Simulation summary

- V$_{2}$CrNi$_{9}$ [P4/mmm]: r2SCAN saturation magnetisation μ_0M_s 0.38 T, degree of spin polarisation at the Fermi energy 88 %
- Ag2CdSnTe4 [I-42m]: HSE06 with spin–orbit coupling S$_{a}$ (undoped, 300 K) -452 μV/K, S$_{a}$ (undoped, 600 K) -234 μV/K, S$_{a}$ (undoped, 900 K) -158 μV/K, intrinsic Seebeck coefficient along the c axis at 300 K -464 μV/K, intrinsic Seebeck coefficient along the c axis at 600 K -228 μV/K, intrinsic Seebeck coefficient along the c axis at 900 K -128 μV/K
- BSe [R-3m], at 4 GPa: LDA harmonic average of the effective mass of holes over crystal directions 0.468 m_e
- Sr2NH [R-3m], (10-10) surface, 6.5 Å film: PBEsol electron work function 1.9 eV
- Y$_{2}$PI$_{2}$ [R$\bar{3}$m]: r2SCAN+D4 energy of exfoliation 10.98 meV Å⁻²
- K2Zn2MnS4 [C2/m]: r2SCAN shifted to the HSE06 gap calculated absorption edge offset above E$_{g}$ 0.93 eV, optical absorption edge at 10 μm⁻¹ (direct transitions only) 4.44 eV, direct absorption coefficient at 589 nm 0.00 per μm, limiting efficiency of a 0.5-micrometre-thick solar cell based on the direct absorption spectrum 1.2 %
- Mg$_{2}$Ga$_{2}$Sn [P4/mbm]: r2SCAN CIE 1976 lightness 95, CIE a* 1, b* coordinate in CIELAB colour space 3, chroma C* 3
- FeOsTe$_{4}$ [P2/m], 189Os Mössbauer parameters: r2SCAN isomer shift δ at the Os site referred to the iridium-189 source 0.89 mm/s
- cubic KMnF$_{3}$, (100) surface plane, terminated by KF over MnF$_{2}$, from the bulk band edges: r2SCAN+U surface electron affinity χ 0.4 eV
- In$_{2}$GeTe [I$\bar{4}$2d]: HSE06+D3 calculated direct band gap 0.65 eV, calculated E$_{g}$^SOC 0.47 eV, ρ$_{calc}$ 5.71 g cm⁻³, ΔE vs. competing phases 47 meV atom⁻¹
- CaRhPt [Imma]: r2SCAN Drude plasma frequency 4.58 eV, RMS Fermi velocity 5.52 ×10⁵ m/s, resistivity–mean free path product (ρλ) 14.0 ×10⁻¹⁶ Ω m², lowest Drude plasma frequency 4.46 eV, plasma frequency along the direction where it is highest 4.75 eV, resistivity–mean free path product along the best axis 13.5 ×10⁻¹⁶ Ω m²
- CsHgF$_{3}$(100) covered by Mg$_{3}$NF$_{3}$(100): r2SCAN+rVV10 with HSE06 band edges valence band offset (Mg$_{3}$NF$_{3}$ relative to CsHgF$_{3}$) 1.34 eV, conduction band offset (Mg$_{3}$NF$_{3}$ relative to CsHgF$_{3}$) 4.49 eV